Simulation summary

- orthorhombic Pb₃Hg₂Se₂Te₃ (space group Immm, #71): r²SCAN unit cell volume (Z = 2) 607.8 Å³
- rhombohedral NaSc₂BiO₆ (space group R3, #146): GGA-PBEsol unit cell volume (hexagonal axes) 380.5 Å³, number of atoms in the cell 30
- Ni (space group Fm-3m): EAM (force field) unit cell volume 43.61 Å³, number of atoms in the cell 4, volume per atom 10.90 Å³
- monoclinic CsMnTc₂O₈ (space group C2/m, #12): r²SCAN unit cell volume 451.4 Å³, number of formula units Z 2
- tetragonal AlPO₄ (space group I4̄, #82): SevenNet-l3i5 (machine-learned potential) unit cell volume 195.0 Å³, number of formula units Z 2
- tetragonal CrPd₅Cu₂ (space group I4/mmm, #139): MACE-MPA-0 (machine-learned potential) (remark: not the ground state) unit cell volume (16 atoms) 231.2 Å³, volume per atom 14.45 Å³
- monoclinic Ta₂MoC₃ (space group C2/m, #12): PET-OMat-S (machine-learned potential) unit cell volume 263.0 Å³, number of atoms in the cell 24
- tetragonal MgTi₂Ga (space group I4̄m2, #119): MACE-MPA-0 (machine-learned potential) unit cell volume (8 atoms) 139.9 Å³
- rhombohedral Cr₂GaC (space group R3m, #160): OFR2 unit cell volume (hexagonal axes, 12 atoms) 129.8 Å³
- hexagonal ZnO (space group P6₃mc, #186): DFT-LDA unit cell volume 92.06 Å³, number of formula units Z 4, volume per atom 11.51 Å³
- orthorhombic Ti₄TaB₆ (space group Cmmm, #65): r²SCAN unit cell volume (22 atoms) 222.9 Å³
- Sm3Mn4Sn4 (space group Immm): r²SCAN unit cell volume (Z = 2) 510.0 Å³
- cubic Mo₄AlSe₈ (space group F4̄3m, #216): GGA-PBEsol unit cell volume 1037 Å³, number of atoms in the cell 52, volume per atom 19.94 Å³
- orthorhombic SiSn (space group Pmma, #51): PET-OMat-S (machine-learned potential) unit cell volume 110.8 Å³, number of atoms in the cell 4
- rhombohedral Li₁₂Zn₃Al₃Sn₂ (space group R3m, #160): r²SCAN unit cell volume (hexagonal axes) 955.8 Å³, number of formula units Z 3
- monoclinic CaScAlSiO₆ (space group P2₁/c, #14): r²SCAN unit cell volume (Z = 4) 468.0 Å³
- scrutinyite-type SnO₂: GGA-PBEsol unit cell volume (12 atoms) 143.6 Å³
- monoclinic In₄WO₅ (space group P2₁/c, #14): r²SCAN+rVV10 unit cell volume 1346 Å³, number of atoms in the cell 80, volume per atom 16.82 Å³
- rhombohedral Rb₂MoO₄ (space group R3m, #160): r²SCANh unit cell volume (hexagonal axes, 21 atoms) 508.6 Å³, volume per atom 24.22 Å³
- Dy5Zn3 (space group I4/mcm): r²SCAN unit cell volume 806.4 Å³, number of atoms in the cell 32, volume per atom 25.20 Å³
- trirutile CoSb₂O₆: r²SCAN unit cell volume 202.7 Å³, number of formula units Z 2, volume per atom 11.26 Å³
- monoclinic Li₂TaNbO₆ (space group C2, #5): PET-MAD-S 1.6 (machine-learned potential) unit cell volume (20 atoms) 236.7 Å³
- Lu7Pt16Cu7BeZn (space group Imm2): r²SCAN unit cell volume (Z = 2) 1005 Å³
- orthorhombic C₄H₆I₂N₂Zn (space group Cmcm, #63): r²SCAN+D3(BJ)-ATM unit cell volume 1020 Å³, number of formula units Z 4
- orthorhombic K₂PtS₂ (space group Immm, #71): GGA-PBE unit cell volume 249.6 Å³, number of formula units Z 2
- Mo3Pb (space group Pm-3n): HSE unit cell volume (Z = 2) 134.3 Å³
- trigonal Ta₂Si (space group P3̄m1, #164): MS-PBEl unit cell volume (Z = 1) 51.88 Å³, volume per atom 17.29 Å³
- spinel CoRh₂O₄: r²SCAN unit cell volume 614.9 Å³, number of formula units Z 8
- monoclinic Cs₃Fe₂Cl₇F₂ (space group C2, #5): r²SCAN+U+rVV10 unit cell volume 751.2 Å³, number of formula units Z 2
- monoclinic Tl₂PbSnCl₆ (space group P2₁/c, #14): r²SCAN+rVV10 unit cell volume 604.2 Å³, number of atoms in the cell 20
- elpasolite Cs₂KCrF₆: r²SCAN+rVV10 unit cell volume (Z = 4) 709.0 Å³, volume per atom 17.73 Å³
- CaNiSi2 (space group P63/mmc): r²SCAN+rVV10 unit cell volume (8 atoms) 136.4 Å³